r2SCAN meta-GGA gives Sr3Ta2O7 (space group I4/mmm, tetragonal) (remark: metallic, and in good metals electrons carry most of the heat) a K/G of 2.13, a longitudinal sound velocity v_L of 6.05 km s⁻¹, a speed of sound (transverse waves) of 3.25 km s⁻¹, an average sound velocity of 3.63 km s⁻¹, a characteristic Debye temperature Θ of 449 K and a minimum phonon thermal conductivity of 1.2 W/mK. phonons at Γ and the response to a field (r2SCAN) gives MgZrN2 (space group I41/amd) a static relative permittivity supplied to AMSET of 51.1 and an effective POP energy of 80 meV. r2SCAN meta-GGA gives the (110) facet of NbAu (space group P4/mmm, tetragonal) (film thickness 6.0 Å) a mean distance to the closest neighbouring atom of 2.808 Å, a geometric slab thickness excluding atomic radii of 3.981 Å and a shortest nearest-neighbor distance of 2.777 Å. r2SCAN+rVV10 predicts that Ba2AsN2 (space group C2/m, monoclinic) has a ΔE to next VB (same spin) of 0.30 eV. r2SCAN meta-GGA predicts that Sc2Ti2O7 (space group C2/m) (at 600 K) has a grain-interior phonon thermal conductivity parallel to a at 100 nm grain size of 3.5 W/mK, a lattice thermal conductivity along the b axis within a single 100 nm grain of 2.8 W/mK and an intragranular κ_lat along the c axis (grain size 100 nm) of 2.8 W/mK. r2SCAN+rVV10 predicts that SrCaZnSbP (space group Cmc21) has an E_hull of 55 meV atom⁻¹, a cohesive energy of 3.47 eV per atom, a calculated density of 4.24 g/cm3 and a formation energy with SOC of -1.036 eV per atom. r2SCAN with spin–orbit coupling gives BiGeTe3 (space group C2/m, monoclinic) (remark: The undoped crystal's own electrons and holes change the coefficient by 10 μV/K or more up to 10²⁰ per cm³ at 300 K, up to 10²¹ at 600 K and up to 10²¹ at 900 K, and the second set's often at heavier doping and lower temperature too. Those values, of which some even have their sign reversed, hang on the overlap, and on giving electrons and holes the same relaxation time. r2SCAN can close a real gap. HSE06 gives these bands no gap) an intrinsic conductivity normalised by the scattering time τ along the axis of highest σ at 600 K of 53 ×10¹⁸ per Ω m s and an intrinsic conductivity normalised by the scattering time τ along the axis of highest σ at 900 K of 80 ×10¹⁸ per Ω m s. r2SCAN+rVV10 predicts that MnAuInTe3 (space group Cmcm, orthorhombic) has a cell volume per atom of 26.4 Å³ per atom. r2SCAN meta-GGA predicts that ZnBeS2 (space group Pmc21) has a Be quadrupolar coupling constant C_Q (absolute value) of 0.085 MHz and a highest zero-field quadrupole resonance frequency of the Be nuclei of 0.048 MHz. r2SCAN meta-GGA predicts that ordered CaAu2Ga1.5Al0.5 (space group P-4m2, tetragonal) has an ε″ (interband, 0.5 eV) of 111, an ε″ (interband, 0.75 eV) of 61, an ε″ (interband, 1 eV) of 32, an ε″ (interband, 1.25 eV) of 22, an ε″ (interband, 1.5 eV) of 15 and an ε″ (interband, 2 eV) of 18. r2SCAN meta-GGA gives zinc-blende GaP (space group F-43m) (at 300 K) a frequency at 50% cumulative lattice thermal conductivity of 69 cm-1 and a frequency at 90% cumulative lattice thermal conductivity of 119 cm-1. r2SCAN meta-GGA predicts that InAl2N3 (space group P3m1, trigonal) (at a pressure of 1.5 GPa) has a lowest zone-centre optic mode frequency (negative when imaginary) of 111.2 cm-1, a directionally averaged lattice thermal conductivity κ_L at room temperature of 88.72 W/mK, a phonon thermal conductivity perpendicular to the c-axis at room temperature of 109.2 W/mK, a phonon thermal conductivity along the c-axis at room temperature of 47.81 W/mK and an isotopically pure lattice thermal conductivity κ_pure at room temperature, averaged over x, y and z of 89.29 W/mK. r2SCAN meta-GGA gives Ag3AuZn (space group C2/m, monoclinic) an optical absorption per unit volume of a small spherical particle in water between 400 and 700 nm of 30 μm²/μm³ and an optical absorption per unit volume of a small spherical particle in water between 700 and 1350 nm of 1.0 μm²/μm³. r2SCAN meta-GGA predicts that Li2CaPaSe4 (space group I-4m2, tetragonal) has a cell volume per atom of 24.4 Å³ per atom. r2SCAN meta-GGA gives YMgScS4 (space group Imma, orthorhombic) (at 300 kelvin) a median mean free path of heat-carrying phonons of 110 nm, a v_median of heat-carrying phonons of 2.9 km s⁻¹ and a median heat-carrier lifetime of 34 ps. r2SCAN meta-GGA gives ordered In0.8Al0.2P (space group R3m, rhombohedral) an electron effective mass m* of 0.10 m_0.